Calculated properties

| formula | symmetry | case | theory | remark | result |
|---|---|---|---|---|---|
| tin(II) iodide | C2/m | holes | HSE06 + SOC | - | highest power factor over relaxation time (with a coefficient of at least 100 microvolt per K, 300 K) 7.1 ×10¹⁰ W/(m K² s) |
| Ni5SnGe | P4/mmm | - | r²SCAN | - | colour CIELAB (L*) 81; colour CIELAB (a*) 0.00; colour CIELAB (b*) 10; colour CIELAB (C*) 10 |
| shimazakiite-4O (calcium pyroborate) | - | calculated at 300 K | r²SCAN | - | cubic forces at classical thermal displacements percent of harmonic 13; four phonon percent of heat carrying phonons scattering 13; tunnelling percent of conductivity 15 |
| AgZnPO4 | I-4 | - | HSE | - | lowest optical phonon at the zone centre (negative if imaginary) 74.15 cm⁻¹ |
| ZrRhPdAl | F-43m | - | rev-vdW-DF2 | - | density of states within about 0.2 eV of the Fermi level 0.690 states/eV per atom; mean Fermi velocity 3.918 10⁵ m/s |
| baryte (barium sulfate) | - | - | r²SCAN | - | strongest infrared line 1055 cm-1; strongest infrared line's intensity 852 km/mol; total infrared intensity 3292 km/mol; highest polar longitudinal frequency 1236 cm-1 |
| Co6HfGe4 | P-6m2 | - | vdW-DF2 | - | volume 14 Å³ per atom |
| MgRh deposited on 3C-SiC(110) | - | - | r²SCAN | - | interface energy 0.94 J/m² |
| CaPd2Zn9 | I4_1/amd | - | r²SCAN | - | electrons per atom (filled shells, Pd 4d) 9.6; band centre from the Fermi level (filled shells, Pd 4d) -3.44 eV; electrons per atom (filled shells, Zn 3d) 10; band centre from the Fermi level (filled shells, Zn 3d) -7.55 eV |
| In5AlAs6 | R3 | - | GGA-PBEsol | without LO-TO splitting | highest zone-center phonon 323 cm⁻¹ |
| C12H6N4 | P21/c | - | r2SCAN+rVV10 shifted to the HSE06 gap | - | onset of direct absorption at 1 per μm 4.27 eV; theoretical onset above band gap 0.13 eV; onset of direct absorption at 10 per μm 4.28 eV; direct absorption at 589 nm 0.00 per μm; efficiency of an ideal solar cell 0.5 μm thick by direct absorption 0.0 % |
| Cu3CrS4 | P-43m | - | r²SCAN | - | volume 19 Å³ per atom |
| CaMgCo2Ge2 | P-3m1 | - | r²SCAN | - | plasma frequency 3.31 eV; rms Fermi velocity 3.85 ×10⁵ m/s; resistivity times mean free path 19.8 ×10⁻¹⁶ Ω m²; lowest plasma frequency 1.06 eV; highest plasma frequency 3.99 eV; resistivity times mean free path along best axis 13.9 ×10⁻¹⁶ Ω m² |
| Ni3Pd3Se8 | R-3m | - | r²SCAN | - | site moments (Pd) 0.05 μB |
| ScHCl2 | P6_3/mmc | - | r2SCAN+rVV10 | - | volume 17 Å³ per atom |
| Ba3Sc4O9 | R-3m | - | r²SCAN | - | mean Bader charge (Ba) 1.53 e; mean Bader charge (Sc) 2.05 e; mean Bader charge (O) -1.42 e |